Computed values

With r²SCAN+rVV10, we obtain for La3SbTe3 in R3c, rhombohedral a unit cell volume (hexagonal axes, Z = 6) of 1354 Å³.
Calculations on HgSnSe in R3m, rhombohedral with r²SCAN+rVV10 yield a unit cell volume (hexagonal axes, Z = 3) of 316.4 Å³.
With r2SCAN, we obtain for Ta2Co2RuIrZn2 in P-4m2 a unit cell volume of 111.2 Å³, a number of formula units Z of 1 and a volume per atom of 13.90 Å³.
With PBEsol, we obtain for WNb2Mo3Co7 in R3m a unit cell volume (hexagonal axes, Z = 3) of 491.1 Å³.
With GFN1-xTB (tight binding), we obtain for NbW3S8 in Pmm2, orthorhombic a unit cell volume (Z = 1) of 202.7 Å³.
With PBEsol, we obtain for SnSiGe2 in P3m1, trigonal a unit cell volume (4 atoms) of 98.90 Å³.
Calculations on Pb3S2Se in I4/mmm with r²SCAN+rVV10 yield a unit cell volume of 326.2 Å³ and a number of formula units Z of 2.
With PBEsol, we obtain for RuNiGe in P63/mmc a unit cell volume (6 atoms) of 76.49 Å³.
With PBEsol+D3(BJ), we obtain for tellurium trioxide in R-3c, rhombohedral a unit cell volume (hexagonal axes) of 273.3 Å³ and a number of atoms in the cell of 24.
With MACE-MPA-0 (machine-learned potential), we obtain for MgRh2Al in Fm-3m a unit cell volume of 228.8 Å³, a number of formula units Z of 4 and a volume per atom of 14.30 Å³.
Calculations on BiSb in Fm-3m with PET-OMAD-S (machine-learned potential) yield a unit cell volume (8 atoms) of 249.9 Å³.
With vdW-DF-C09, we obtain for V2Se5 in Pmmn, orthorhombic a unit cell volume of 379.0 Å³ and a number of atoms in the cell of 14.
With r2SCAN, we obtain for Zn3O2(OH)2 in P-3m1 a unit cell volume (Z = 1) of 92.07 Å³ and a volume per atom of 10.23 Å³.
With r²SCAN+rVV10, we obtain for RbLiCe2Se4 in Cmcm, orthorhombic a unit cell volume of 936.0 Å³ and a number of formula units Z of 4.
Calculations on rock-salt barium telluride with PBE+D3(BJ) yield a unit cell volume of 341.0 Å³, a number of atoms in the cell of 8 and a volume per atom of 42.63 Å³.
Calculations on BaLaN4 in C2, monoclinic with r2SCAN yield a unit cell volume (12 atoms) of 195.7 Å³.
Calculations on Hf2ZrSi2 in Pmc2_1, orthorhombic with r2SCAN yield a unit cell volume (Z = 2) of 182.1 Å³.
Calculations on YAlN2 in P4/mmm, tetragonal with r2SCAN yield a unit cell volume of 48.29 Å³ and a number of formula units Z of 1.
Calculations on Ti3Nb2Cr2 in C2/m, monoclinic with MACE-MPA-0 (machine-learned potential) yield a unit cell volume (Z = 2) of 221.2 Å³.
Calculations on Al2GeI8 in C2/m, monoclinic with r²SCAN+rVV10 yield a unit cell volume (22 atoms) of 880.0 Å³.
Calculations on KTlU2O6 in Fm-3m, cubic with r2SCAN yield a unit cell volume (Z = 4) of 643.2 Å³ and a volume per atom of 16.08 Å³.
With PBEsol, we obtain for AgSbSSe in P2_1/m, monoclinic a unit cell volume of 171.9 Å³ and a number of formula units Z of 2.
Calculations on simple cubic bismuth with r2SCAN yield a unit cell volume (1 atom) of 34.52 Å³.
Calculations on Pb3Ti2SnO9 in P4mm, tetragonal with PBEsol yield a unit cell volume of 193.3 Å³, a number of atoms in the cell of 15 and a volume per atom of 12.89 Å³.
With r2SCAN, we obtain for NaNb2O4 in Pnnm a unit cell volume (Z = 2) of 177.7 Å³.
With PBEsol, we obtain for Y2ZnAs4 in P-4m2, tetragonal a unit cell volume of 145.1 Å³ and a number of formula units Z of 1.
With PBE, we obtain for lithium fluoride a unit cell volume of 68.65 Å³ and a number of atoms in the cell of 8.
With GFN1-xTB (tight binding), we obtain for InAl3P4 in P3m1, trigonal a unit cell volume of 181.9 Å³, a number of atoms in the cell of 8 and a volume per atom of 22.74 Å³.
With LDA, we obtain for Li2LuCl5 in I4/m, tetragonal a unit cell volume (16 atoms) of 342.2 Å³.
Calculations on Fe5Ni3 in R32, rhombohedral with r2SCAN yield a unit cell volume (hexagonal axes, Z = 3) of 279.6 Å³ and a volume per atom of 11.65 Å³.
With optB88-vdW, we obtain for MgCd3STe3 in Pm, monoclinic a unit cell volume of 265.0 Å³ and a number of atoms in the cell of 8.
Calculations on Ba2CaS3 in P-3m1, trigonal with HSE06 yield a unit cell volume (Z = 1) of 176.6 Å³.